DFT results

Calculations on La$_{4}$GeTeS$_{2}$ in P2/m, monoclinic with r²SCAN+rVV10 yield a mean Bader charge on lanthanum atoms of 1.57 e, a mean Bader charge on germanium atoms of -1.88 e, a mean Bader charge on tellurium atoms of -1.37 e and a mean Bader charge on sulfur atoms of -1.52 e.
With r2SCAN, we obtain for Y2Cr4Ga3C3 in C2/c a mean Bader charge on yttrium atoms of 1.67 e, a mean Bader charge on chromium atoms of 0.95 e, a mean Bader charge on gallium atoms of -0.72 e and a mean Bader charge on carbon atoms of -1.67 e.
Calculations on Na2BaCuF8 in P-1 with r2SCAN yield a mean Bader charge on sodium atoms of 0.91 e, a mean Bader charge on barium atoms of 1.76 e, a mean Bader charge on copper atoms of 1.72 e and a mean Bader charge on fluorine atoms of -0.66 e.
With r2SCAN, we obtain for Y$_{2}$Au$_{6}$Zn in P$\bar{3}$m1, trigonal a mean Bader charge on yttrium atoms of 1.89 e, a mean Bader charge on gold atoms of -0.72 e and a mean Bader charge on zinc atoms of 0.52 e.
With r²SCAN+rVV10, we obtain for La4RuBi2 in I4/mmm a mean Bader charge on lanthanum atoms of 1.27 e, a mean Bader charge on ruthenium atoms of -1.60 e and a mean Bader charge on bismuth atoms of -1.74 e.
Calculations on RbAgSnCl$_{6}$ in P$\bar{3}$1c, trigonal with r²SCAN+rVV10 yield a mean Bader charge on rubidium atoms of 0.89 e, a mean Bader charge on silver atoms of 0.64 e, a mean Bader charge on tin atoms of 2.15 e and a mean Bader charge on chlorine atoms of -0.61 e.
Calculations on VMn$_{3}$Pd$_{12}$ in P4/mmm, tetragonal with r2SCAN yield a mean Bader charge on vanadium atoms of 1.30 e, a mean Bader charge on manganese atoms of 0.96 e and a mean Bader charge on palladium atoms of -0.35 e.
With r2SCAN, we obtain for Fe$_{3}$CoGa in Cm, monoclinic a mean Bader charge on iron atoms of 0.09 e, a mean Bader charge on cobalt atoms of -0.25 e and a mean Bader charge on gallium atoms of -0.02 e.
Calculations on C$_{6}$H$_{4}$BO$_{2}$Cl in C2/c, monoclinic with r²SCAN+rVV10 yield a mean Bader charge on carbon atoms of 0.15 e, a mean Bader charge on hydrogen atoms of 0.08 e, a mean Bader charge on boron atoms of 2.30 e, a mean Bader charge on oxygen atoms of -1.37 e and a mean Bader charge on chlorine atoms of -0.74 e.
Calculations on C$_{4}$H$_{14}$I$_{6}$N$_{2}$Pb in P2$_{1}$/c, monoclinic with r²SCAN+rVV10 yield a mean Bader charge on nitrogen atoms of -1.12 e, a mean Bader charge on hydrogen atoms of 0.24 e, a mean Bader charge on lead atoms of 1.01 e, a mean Bader charge on carbon atoms of 0.04 e and a mean Bader charge on iodine atoms of -0.39 e.
Calculations on C$_{17}$H$_{15}$CuNO$_{4}$ in P$\bar{1}$, triclinic with r²SCAN+rVV10 yield a mean Bader charge on nitrogen atoms of -1.32 e, a mean Bader charge on hydrogen atoms of 0.06 e, a mean Bader charge on copper atoms of 1.19 e, a mean Bader charge on carbon atoms of 0.24 e and a mean Bader charge on oxygen atoms of -1.22 e.
Calculations on C$_{14}$H$_{15}$ClHg$_{2}$I$_{2}$N$_{2}$OS in P$\bar{1}$, triclinic with r²SCAN+rVV10 yield a mean Bader charge on iodine atoms of -0.38 e and a mean Bader charge on chlorine atoms of -0.55 e.